DFT results

| formula | space group | theory | result |
|---|---|---|---|
| GeSeS | #14 | r²SCAN+rVV10 and r²SCAN | electron Fröhlich coupling constant 0.646; electron polaron binding energy E_p 22 meV; polaron effective mass m*_p (electron) 0.69 m0; hole polaron coupling constant (Froehlich alpha) 0.697; stabilisation energy of the hole polaron 24 meV; polaron mass for holes 0.81 m0 |
| Y4N2Te2Se | C2/m | r2SCAN meta-GGA | electron Fröhlich coupling constant 1.68; electron polaron binding energy E_p 45 meV; polaron effective mass m*_p (electron) 0.77 m0; hole polaron coupling constant (Froehlich alpha) 1.38; stabilisation energy of the hole polaron 37 meV; polaron mass for holes 0.48 m0 |
| NaMg4(AsO4)3 | I-42d | r2SCAN meta-GGA | electron Fröhlich coupling constant 1.98; electron polaron binding energy E_p 143 meV; polaron effective mass m*_p (electron) 0.63 m0; mean LO phonon frequency ω_LO 70 meV |
| scheelite WCaO₄ | - | r2SCAN meta-GGA | electron Fröhlich coupling constant 5.31; electron polaron binding energy E_p 340 meV; hole polaron coupling constant (Froehlich alpha) 4.91; stabilisation energy of the hole polaron 313 meV; mean LO phonon frequency ω_LO 59 meV |
| monoclinic YO₂H | - | r2SCAN meta-GGA | electron Fröhlich coupling constant 2.42; electron polaron binding energy E_p 161 meV; polaron effective mass m*_p (electron) 0.83 m0; hole polaron coupling constant (Froehlich alpha) 4.68; stabilisation energy of the hole polaron 324 meV; mean LO phonon frequency ω_LO 64 meV |
| copper magnesium vanadium oxide (CuMgVO₄) | #63 | r2SCAN meta-GGA | electron Fröhlich coupling constant 5.05; electron polaron binding energy E_p 271 meV; hole polaron coupling constant (Froehlich alpha) 4.20; stabilisation energy of the hole polaron 216 meV; mean LO phonon frequency ω_LO 49 meV |
| lanthanum sulfide (La₁₀S₁₉) | #86 | r2SCAN meta-GGA | electron Fröhlich coupling constant 1.13; electron polaron binding energy E_p 38 meV; polaron effective mass m*_p (electron) 0.56 m0; mean LO phonon frequency ω_LO 33 meV |
| SrOHBr | #12 | r2SCAN meta-GGA | electron Fröhlich coupling constant 2.75; electron polaron binding energy E_p 88 meV; polaron effective mass m*_p (electron) 0.66 m0; hole polaron coupling constant (Froehlich alpha) 6.84; mean LO phonon frequency ω_LO 31 meV |
| Ga₂Se₂S | #9 | r2SCAN meta-GGA | electron Fröhlich coupling constant 0.603; electron polaron binding energy E_p 17 meV; polaron effective mass m*_p (electron) 0.23 m0; hole polaron coupling constant (Froehlich alpha) 1.33; stabilisation energy of the hole polaron 39 meV; polaron mass for holes 1.4 m0 |
| zirconium fluoride (ZrF₄) | #14 | r2SCAN meta-GGA | electron Fröhlich coupling constant 6.70; mean LO phonon frequency ω_LO 67 meV |
| BaZnO2 | Pnma | r2SCAN meta-GGA | electron Fröhlich coupling constant 1.96; electron polaron binding energy E_p 103 meV; polaron effective mass m*_p (electron) 0.63 m0; mean LO phonon frequency ω_LO 51 meV |
| barium neodymium zinc sulfide (BaNd₂ZnS₅) | #140 | r2SCAN meta-GGA | electron Fröhlich coupling constant 1.56; electron polaron binding energy E_p 51 meV; polaron effective mass m*_p (electron) 0.63 m0; hole polaron coupling constant (Froehlich alpha) 1.95; stabilisation energy of the hole polaron 64 meV; polaron mass for holes 1.1 m0 |
| InTeO₃Cl | #14 | r²SCAN+rVV10 and r²SCAN | electron Fröhlich coupling constant 3.07; electron polaron binding energy E_p 142 meV; hole polaron coupling constant (Froehlich alpha) 6.22; mean LO phonon frequency ω_LO 44 meV |
| indium bromide (InBr₃) | #12 | r²SCAN+rVV10 and r²SCAN | electron Fröhlich coupling constant 1.85; electron polaron binding energy E_p 40 meV; polaron effective mass m*_p (electron) 0.55 m0; hole polaron coupling constant (Froehlich alpha) 4.02; stabilisation energy of the hole polaron 89 meV; polaron mass for holes 5.0 m0 |
| barium tin oxide (BaSn₂O₃) | #63 | r2SCAN meta-GGA | electron Fröhlich coupling constant 1.22; electron polaron binding energy E_p 47 meV; polaron effective mass m*_p (electron) 0.32 m0; hole polaron coupling constant (Froehlich alpha) 1.35; stabilisation energy of the hole polaron 51 meV; polaron mass for holes 0.45 m0 |
| barium copper selenide (BaCu₂Se₂) | #139 | r2SCAN meta-GGA | electron Fröhlich coupling constant 0.999; electron polaron binding energy E_p 19 meV; polaron effective mass m*_p (electron) 0.33 m0; mean LO phonon frequency ω_LO 19 meV |
| In3AlP4 | P-43m | r2SCAN meta-GGA | electron Fröhlich coupling constant 0.178; electron polaron binding energy E_p 7.8 meV; polaron effective mass m*_p (electron) 0.15 m0; hole polaron coupling constant (Froehlich alpha) 0.393; stabilisation energy of the hole polaron 17 meV |
| MgBa₃Si₂O₈ | #147 | r2SCAN meta-GGA | electron Fröhlich coupling constant 5.21; electron polaron binding energy E_p 234 meV; polaron effective mass m*_p (electron) 5.5 m0; mean LO phonon frequency ω_LO 41 meV |
| AgBiC₂O₆ | #15 | r2SCAN meta-GGA | electron Fröhlich coupling constant 4.94; electron polaron binding energy E_p 211 meV; hole polaron coupling constant (Froehlich alpha) 7.98; mean LO phonon frequency ω_LO 41 meV |
| sodium bismuth oxide (NaBiO₂) | #15 | r2SCAN meta-GGA | electron Fröhlich coupling constant 1.61; electron polaron binding energy E_p 84 meV; polaron effective mass m*_p (electron) 0.56 m0; hole polaron coupling constant (Froehlich alpha) 2.39; stabilisation energy of the hole polaron 124 meV; polaron mass for holes 1.5 m0 |
| Li2O | P42/mnm | r2SCAN meta-GGA | electron Fröhlich coupling constant 2.16; electron polaron binding energy E_p 183 meV; polaron effective mass m*_p (electron) 0.92 m0; hole polaron coupling constant (Froehlich alpha) 4.26; stabilisation energy of the hole polaron 365 meV; mean LO phonon frequency ω_LO 82 meV |
| Ag2Ga2Se3S | C2 | r2SCAN meta-GGA | electron Fröhlich coupling constant 0.331; electron polaron binding energy E_p 8.8 meV; polaron effective mass m*_p (electron) 0.13 m0; hole polaron coupling constant (Froehlich alpha) 0.669; stabilisation energy of the hole polaron 18 meV; mean LO phonon frequency ω_LO 26 meV |
| potassium beryllium fluoride (K₂BeF₄) | #62 | r2SCAN meta-GGA | electron Fröhlich coupling constant 5.62; hole polaron coupling constant (Froehlich alpha) 20.7; mean LO phonon frequency ω_LO 37 meV |
| barium yttrium silver selenide (BaYAgSe₃) | #63 | r²SCAN+rVV10 and r²SCAN | electron Fröhlich coupling constant 1.77; electron polaron binding energy E_p 41 meV; polaron effective mass m*_p (electron) 0.95 m0; hole polaron coupling constant (Froehlich alpha) 1.57; stabilisation energy of the hole polaron 37 meV; polaron mass for holes 0.68 m0 |
| MgCdTe2 | Amm2 | r²SCAN+rVV10 and r²SCAN | electron Fröhlich coupling constant 0.556; electron polaron binding energy E_p 12 meV; polaron effective mass m*_p (electron) 0.20 m0; hole polaron coupling constant (Froehlich alpha) 1.04; stabilisation energy of the hole polaron 23 meV; polaron mass for holes 0.66 m0 |
| Ba₅P₃O₁₂Cl | #176 | r2SCAN meta-GGA | electron Fröhlich coupling constant 3.78; electron polaron binding energy E_p 163 meV; mean LO phonon frequency ω_LO 41 meV |
| olivine-type MgLiPO₄ | - | r2SCAN meta-GGA | electron Fröhlich coupling constant 2.39; electron polaron binding energy E_p 196 meV; polaron effective mass m*_p (electron) 0.83 m0; hole polaron coupling constant (Froehlich alpha) 5.89; mean LO phonon frequency ω_LO 79 meV |
| alpha-CdSO₄ | - | r2SCAN meta-GGA | electron Fröhlich coupling constant 2.76; electron polaron binding energy E_p 127 meV; polaron effective mass m*_p (electron) 0.77 m0; hole polaron coupling constant (Froehlich alpha) 9.68; mean LO phonon frequency ω_LO 44 meV |
| CsHSeO₄ | #14 | r2SCAN meta-GGA | electron Fröhlich coupling constant 4.45; electron polaron binding energy E_p 139 meV; polaron effective mass m*_p (electron) 1.8 m0; hole polaron coupling constant (Froehlich alpha) 23.4; mean LO phonon frequency ω_LO 29 meV |
| V₂BaSiO₈ | #147 | r2SCAN meta-GGA | electron Fröhlich coupling constant 6.27; mean LO phonon frequency ω_LO 64 meV |
| barium tin telluride (BaSn₂Te₃) | #164 | r²SCAN+rVV10 and r²SCAN | electron Fröhlich coupling constant 0.939; electron polaron binding energy E_p 13 meV; polaron effective mass m*_p (electron) 0.25 m0; hole polaron coupling constant (Froehlich alpha) 0.897; stabilisation energy of the hole polaron 12 meV; polaron mass for holes 0.22 m0 |
| cadmium beryllium telluride (Cd₄BeTe₅) | #82 | r²SCAN+rVV10 and r²SCAN | electron Fröhlich coupling constant 0.330; electron polaron binding energy E_p 7.1 meV; polaron effective mass m*_p (electron) 0.12 m0; hole polaron coupling constant (Froehlich alpha) 0.677; stabilisation energy of the hole polaron 15 meV |